DFT results

Compound & Theory & Work of separation [J/m²] & Shortest distance across [Å] & Contact potential [eV] \\
\hline
Au(100) (Fm$\bar{3}$m) with a CoGe$_{2}$(110) (Cmce) overlayer & r²SCAN+rVV10 & 2.61 & 2.52 & -0.509 \\
HoAs(100) (Fm$\bar{3}$m) with an IrO$_{2}$(110) (P4$_{2}$/mnm) overlayer & r²SCAN+rVV10 & 2.46 & 2.16 & 2.05 \\